Compound	Space group	Theory	Result
BaSrPb2O6	P4/mmm	PBEsol	cell volume (10 atoms) 153.8 Å³
WMoS₂Te₂	Cm	rev-vdW-DF2	unit-cell volume 267.5 Å³; number of formula units Z 2
NbPt₃Al₂	P4/mmm	r2SCAN	unit cell volume (Z = 1) 89.54 Å³; volume per atom 14.92 Å³
Ti₂SiGeO₈	Pmma	HSE06	unit cell volume 226.2 Å³; number of formula units Z 2
Ni3InC	Pm-3m	HSE06	volume of the unit cell (5 atoms) 56.04 Å³
CsBa2PtAg4	R-3m	r2SCAN	volume of the conventional unit cell (hexagonal axes, Z = 3) 778.6 Å³; volume per atom 32.44 Å³
Cu₁₇Mg₇O₂₄	Pmm2	r2SCAN+U	unit cell volume (Z = 1) 476.2 Å³
Ag₃In₂Sn₂	C2/m	r2SCAN	unit cell volume (14 atoms) 324.8 Å³
SnGe8C	R3m	HSE06	unit cell volume (hexagonal axes, Z = 3) 655.4 Å³
TaNbP₂	C2	PET-OMat-S (machine-learned potential)	volume of the conventional unit cell 385.1 Å³; number of formula units Z 6
KHfTe₂	R3m	MACE-MPA-0 (machine-learned potential)	unit cell volume (hexagonal axes) 383.8 Å³; number of formula units Z 3
CsMnCrF₆	F4̄3m	PBE	conventional cell volume 571.0 Å³; number of atoms in the cell 36; volume per atom 15.86 Å³
Ag3(PF6)Br2	C2/m	r2SCAN	unit cell volume (24 atoms) 418.8 Å³
SrPdH₄	Immm	HSEsol	cell volume (12 atoms) 143.4 Å³; volume per atom 11.95 Å³
lithium platinate	C2/m	SevenNet-l3i5 (machine-learned potential)	volume of the unit cell 232.8 Å³; number of atoms in the cell 24
Ba₂₄Hf₅ReO₃₆	P3̄	r2SCANh	unit cell volume (66 atoms) 1195 Å³
L10 Ni2FeGa	I4/mmm	r2SCAN	volume of the unit cell 93.28 Å³; number of formula units Z 2; volume per atom 11.66 Å³
MgPbSn₂Te₄	P2/m	r2SCAN	cell volume (8 atoms) 253.4 Å³
B33 HfPt	Cmcm	optB86b-vdW	cell volume V 148.4 Å³; number of formula units Z 4
AgAl	P6̄m2	PBEsol	volume of the unit cell (Z = 1) 32.45 Å³
Mg₃Mn₃Se₂Te₄	P3m1	PBEsol	cell volume (Z = 1) 353.5 Å³
TaVC₂	P6̄m2	PBE	volume of the conventional unit cell 48.38 Å³; number of formula units Z 1
TaPt3	P21/m	optB88-vdW	conventional cell volume 255.4 Å³; number of atoms in the cell 16
RbV₄O₁₀	C2/m	r2SCAN	unit-cell volume 411.3 Å³; number of atoms in the cell 30; volume per atom 13.71 Å³